Calculated properties

## In4Se5S (Cm), +2.4% strain along the [010] axis, no transverse cell relaxation
rVV10 results
remark: without LO-TO splitting
highest zone-center phonon frequency: 257 cm⁻¹